sulvanite-type Cu₃NbS₄ / vdW-DF-cx / formation energy: -0.60 eV per atom